DFT results

At the DFT-PBEsol level, HfZr2GeO8 (Pmmm) shows a conventional cell volume of 142.9 Å³ and a number of atoms in the cell of 12.